Calculated properties

When GaMg$_{3}$N [Pm$\bar{3}$m, cubic] is calculated with r²SCAN, the cell volume (5 atoms) is 77.31 Å³. When KCsS [F$\bar{4}$3m, cubic] is calculated with HSE, the cell volume (Z = 4) is 483.7 Å³ and the volume per atom is 40.30 Å³. When Zn$_{2}$CuBa [R3m, rhombohedral] is calculated with MS1, the cell volume (hexagonal axes) is 282.7 Å³ and the number of atoms in the cell is 12. We ran DFT-LDA on K3Na3O2S [Cm] and found that its cell volume is 406.7 Å³ and its number of atoms in the cell is 18. When CdRb$_{4}$Cl$_{6}$ [R$\bar{3}$c, rhombohedral] is calculated with r²SCAN+rVV10, the cell volume (hexagonal axes, 66 atoms) is 2037 Å³ and the volume per atom is 30.86 Å³. When MgInIBrCl [Pmmm] is calculated with GGA-PBEsol, the cell volume is 147.1 Å³, the number of formula units Z is 1 and the volume per atom is 29.42 Å³. When CuPt [P6$_{3}$/mmc, hexagonal] is calculated with SOGGA, the cell volume is 53.09 Å³, the number of atoms in the cell is 4 and the volume per atom is 13.27 Å³. We ran GGA-PBE on GaIn$_{2}$As$_{3}$ [P3m1, trigonal] and found that its cell volume is 166.1 Å³ and its number of formula units Z is 1. We ran r²SCAN on La4RuGaTe2 [R-3m] and found that its cell volume (hexagonal axes) is 758.9 Å³, its number of atoms in the cell is 24 and its volume per atom is 31.62 Å³. We ran GGA-PBEsol on RuMo$_{2}$Te$_{4}$ [P$\bar{1}$, triclinic] and found that its cell volume is 342.2 Å³, its number of atoms in the cell is 14 and its volume per atom is 24.44 Å³. We ran r²SCAN on GaPdY$_{2}$ [P4/mmm, tetragonal] and found that its cell volume (Z = 1) is 88.60 Å³. We ran r²SCAN+rVV10 on Ge$_{3}$AsP$_{2}$ [C2/m, monoclinic] and found that its cell volume is 533.8 Å³ and its number of formula units Z is 4.